First-principles data

Ir2CuZn8 (space group Immm, orthorhombic); DFT (r2SCAN); ε_1 at 633 nm: -8.3; dielectric loss factor ε″ at 633 nm wavelength: 19
MgIn2Te4 (space group P-42m, tetragonal); r2SCAN and r2SCAN+rVV10 (remark: signs depend on the cell's orientation); linear electro-optic coefficient r41: -5.46 pm/V; linear electro-optic coefficient r63: -4.61 pm/V
RbLiHgS2 (space group I-4m2, tetragonal); hybrid DFT (HSE06); computed band-gap energy: 2.08 eV
Ca3Pt4Ge4 (space group Immm, orthorhombic); DFT (r2SCAN); ε_1 at 633 nm: -6.6; dielectric loss factor ε″ at 633 nm wavelength: 11
NiPd3O8 (10-1) surface (space group C2/m, monoclinic), spin-paired calculation; DFT (r2SCAN); E_surf: 1.12 J/m^2
Ba2Sr2Pt (space group C2/m, monoclinic); r2SCAN+rVV10; shear modulus of elasticity: 5.9 GPa; E-modulus: 15.3 GPa; Poisson's ratio: 0.31; theoretical density: 4.35 g/cc; bulk modulus B: 13.2 GPa; universal anisotropy factor A_U: 4.3
Cd3SiO5 (space group P4/nmm, tetragonal); DFT (r2SCAN); effective mass of electrons: 0.29 mₑ
HgZnSe2 (space group P-4m2, tetragonal); r2SCAN and r2SCAN+rVV10; ε(0): 17.4